First-principles data

hexagonal In2Cs3Br9 (#194) was studied in r2SCAN and r2SCAN+rVV10, where its static dielectric constant ε0 equals 6.6. Sr2Mn2O5 (Pbam) (at 600 K) was studied in r2SCAN+U, where its lattice contribution to the thermal conductivity along a within one grain of size 100 nm equals 2.2 W m⁻¹ K⁻¹, its single-grain lattice thermal conductivity κl (b axis, 100 nm grain) equals 1.9 W m⁻¹ K⁻¹ and its lattice thermal conductivity along the c axis within a single 100 nm grain equals 3.1 W m⁻¹ K⁻¹. Within DFT-r2SCAN, tetragonal ZnCrHf2 (#123) is found to have a theoretical fundamental gap including spin–orbit effects of 0.00 eV. BN (0001) [P63/mmc] on a BaAu2P4 (011) [Fddd] substrate was studied in r2SCAN+rVV10, where its interface separation energy equals 0.308 J/m^2, its shortest interatomic distance across the interface equals 3.23 Å and its interface dipole equals -0.528 eV.